Computed values

SnCoFeTa2Sb in R3m, No. 160, temperature: 300 by Boltzmann equation in r2SCAN+rVV10 → direction-averaged lattice thermal conductivity κL at 300 K from dispersion-corrected r2SCAN 24.7 W/(m K), minimum over directions of the lattice thermal conductivity κl at 300 K from r2SCAN Boltzmann transport 24.71 W/(m K), κL,max/κL,min at 300 K (r2SCAN, BTE) 1.00, mean fractional phonon linewidth at T = 300 K from r²SCAN Boltzmann transport calculations 0.43 %, relative coherence contribution to the lattice thermal conductivity at 300 K (BTE, r2SCAN) 0.50 %